Simulation summary

CsBr2F7 [P2_1/c] by DFT-r2SCAN -> volume of the conventional unit cell (Z = 4) 751.2 Å³, volume per atom 18.78 Å³
HfZrNi2Si4 (hafnium zirconium nickel silicide) [P4mm] by MACE-MPA-0 (machine-learned potential) -> volume of the conventional unit cell 120.5 Å³, number of atoms in the cell 8
SnGeSe2 [R-3m] by DFT-PBEsol -> volume of the conventional unit cell (hexagonal axes, 12 atoms) 286.1 Å³
Hf5Nb2C6O2 [R-3m] by DFT-r2SCAN -> volume of the conventional unit cell (hexagonal axes, Z = 3) 544.5 Å³